Simulation summary

Rb2SbBrCl4 (space group No. 5)
functional: r2SCAN+rVV10
magnetic moment per formula unit: 0.00 μB

MnS2 (space group P63mc)
functional: HSE
remark: other calculations of this phase find no net moment
magnetic moment: 3.0 μB/formula unit

Heusler CeAu2In
functional: GGA-PBEsol
remark: the magnetic order is undecided
magnetic moment: 0.55 μB per formula unit

Y4GeTe3 (space group No. 166)
functional: r²SCAN
total magnetic moment per formula unit: 0.00 μB

Y4CF6 (space group No. 137)
functional: r²SCAN
total magnetic moment: 0.00 μB/formula unit

GdIr3B2 (space group P6/mmm)
functional: r²SCAN
remark: the magnetic order is undecided
total magnetic moment: 7.30 μB/formula unit

ScNb3Fe8 (space group No. 164)
functional: r²SCAN
net moment per formula unit: 16.57 μB

TbGa2 (space group No. 191)
functional: HSE
remark: other calculations of this phase find no net moment
net moment per formula unit: 6.23 μB

CsTb7Ni4Cu12Si14Bi2 (space group No. 123)
functional: r²SCAN
remark: 4f moments left out
total magnetic moment: 0.00 μB per formula unit

calcium orthovanadate (space group No. 15)
functional: r²SCAN
total spin moment: 0.00 μB per formula unit

U2Co3Al (space group P63/mmc)
functional: r²SCAN
magnetic moment: 0.00 μB/formula unit

Sc3Ge2S (space group No. 71)
functional: r²SCAN
magnetic moment: 0.00 μB per formula unit